First-principles data

Compound; Space group; Case; observed; Functional; Remark; Result
Ba4SnTeI2; No. 10; -; -; r2SCAN+rVV10; -; "dNN(Ba–Sn) 3.36 Å; dNN(Ba–Te) 3.48 Å; dNN(Ba–I) 3.64 Å"
YScPd2Ga2; No. 164; -; -; r²SCAN; -; "L* 74; CIELAB a* 6; b* (CIELAB color) 6; C*ab 8"
Hf2Nb4Ga3C3; No. 15; -; -; r²SCAN; -; density of states at the Fermi level with spin-orbit coupling 0.28 per eV per atom
Sr2Bi2O2Se3; No. 12; T/K = 600; -; r²SCAN; -; "50% quantile of the κL-weighted phonon frequency distribution 41 1/cm; 90% quantile of the κL-weighted phonon frequency distribution 316 1/cm"
Na2LiAs; No. 194; -; -; r²SCAN; -; "mean atoms-in-molecules (AIM) charge on Na 0.78 e; mean atoms-in-molecules (AIM) charge on Li 0.86 e; mean atoms-in-molecules (AIM) charge on As -2.42 e"
Sb2Te5; No. 12; hole-type charge carriers; -; HSE06 with spin–orbit coupling; -; "maximum PF/τ at 300 K 5.4 ×10¹⁰ W/(m K² s); maximum PF/τ at 600 K 14 ×10¹⁰ W/(m K² s); maximum PF/τ at 900 K 24 ×10¹⁰ W/(m K² s)"
Rb2TaOCl5; No. 107; -; -; HSE06; -; "calculated minimum direct energy gap 3.93 eV; calculated band-gap energy (incl. SOC) 3.88 eV; calculated spin-orbit-corrected direct band-gap energy 3.89 eV"
Co3AsP; No. 38; -; -; r2SCAN+rVV10; -; formation energy -0.32 eV/atom
Ba3Sr2Ag2; No. 12; -; -; r²SCAN; metallic, and in good metals electrons carry most of the heat; "ratio of bulk modulus to shear modulus 1.83; longitudinal wave speed cL 2.32 km s⁻¹; shear-wave speed cs 1.30 km s⁻¹; average sound speed v_avg 1.45 km s⁻¹; Debye characteristic temperature 121 K; κL,min 0.21 W/(m·K)"
NiB; No. 63; -; -; r²SCAN; -; ρλ product along the least favorable axis 14.3 ×10⁻¹⁶ Ω m²
RuXeF7; No. 14; -; density 3.78 g/cm³ (monoclinic); r2SCAN+rVV10; -; "ΔE_hull 0.0 meV per atom; E_coh 2.97 eV/atom; density ρ 4.12 g/cm3; energy of formation including the spin-orbit interaction -1.548 eV/atom"
CrMn6SnN2; No. 123; -; -; r²SCAN; -; "intraband plasma frequency 2.91 eV; r.m.s. Fermi speed 3.12 ×10⁵ m/s; resistivity–mean free path product (ρλ) 19.7 ×10⁻¹⁶ Ω m²; minimum plasma frequency 2.44 eV; largest principal plasma frequency 3.12 eV; product of resistivity and electron mean free path along the most favourable axis 17.8 ×10⁻¹⁶ Ω m²"
Ra2Cu(PO4)2; C2/m; -; -; r²SCAN; -; "m* of holes at 5° from the normal to (100) 12 m0; b-axis hole effective mass 24 m0"
SiO2(001) (I-42d)/Tl2PtCl6(100) heterojunction; -; -; -; r2SCAN+rVV10 with HSE06 band edges; -; "barrier height for holes going from SiO2 to Tl2PtCl6 -2.32 eV; barrier height for electrons going from Tl2PtCl6 to SiO2 2.95 eV"
Y3NiAg2; P4/mmm; -; -; PBEsol; -; atomic volume 21.5 Å3/atom
Na3LiCe2O6; No. 12; -; -; r²SCAN; -; "n-type DOS effective mass 17 m0; 300 K effective density of conduction-band states NC 1.8e+21 cm⁻³; energy distance from the lowest conduction band to the next 0.06 eV; hole effective mass 3.2 m0; hole density-of-states effective mass 4.5 m0; effective density of states for holes at T = 300 K 2.4e+20 cm⁻³"
Ti3WRu2; No. 123; -; -; HSE06; doubtful: it includes the strain energy of another functional's geometry; formation energy -0.62 eV/atom
Mn2RhB2; No. 65; applied [010]–[001] shear of +4.5%; -; HSE06; -; "average DOS within approximately ±0.2 eV of the Fermi level 0.219 states/eV per atom; spin polarization near the Fermi level 35.53 %; maximum local spin moment 3.759 μB; strain-induced change in total energy 9.108 meV per atom; shearing stress (τ) 6.068 GPa"
kesterite CdCu2GeSe4; No. 82; -; CdCu2GeSe4 (stannite, I-42m): density 5.707 g/cm³ (300 K, X-ray); HSE06; -; "density ρ 5.550 g/cm3; average nearest-neighbor distance 2.438 Å; unit-cell parameter a 5.722 Å; length of lattice vector c 11.48 Å; avg. NN distance at the Cd site (4 neighbors) 2.639 Å"
VRu3Si2; No. 123; -; -; r²SCAN; -; formation energy -0.58 eV/atom
Cu5ScS4; No. 71; -; -; r2SCAN shifted to the HSE06 gap; -; "long-wavelength index of refraction 3.09; high-frequency dielectric constant 9.55; n(589 nm) 3.50; optical anisotropy Δn in the long-wavelength limit 0.202; optical anisotropy Δn (589 nm) 0.418; threshold energy for direct absorption of 1 per micrometer 1.68 eV"
YBr3; R-3; -; -; MACE-MPA-0+D3(BJ) (machine-learned potential); -; "shear modulus (VRH average) 6.39 GPa; Young's modulus (Voigt–Reuss–Hill average) 16.21 GPa; C11 23.20 GPa; C12 9.49 GPa; C13 4.52 GPa; C33 22.10 GPa"
TiPtSi; No. 62; -; -; r²SCAN; -; "vibrational free energy at 50 K 43 meV per atom; vibrational free energy at 100 K 40 meV per atom; vibrational free energy at 200 K 26 meV per atom; vibrational free energy at 298 K 3 meV per atom; vibrational free energy at 600 K -110 meV per atom; vibrational free energy at 1000 K -318 meV per atom"
Sr2CoTaO6; No. 225; hole-type charge carriers; -; r2SCAN+U with spin–orbit coupling; -; "maximum PF/τ at 300 K 34 ×10¹⁰ W/(m K² s); maximum PF/τ at 600 K 64 ×10¹⁰ W/(m K² s); maximum PF/τ at 900 K 74 ×10¹⁰ W/(m K² s)"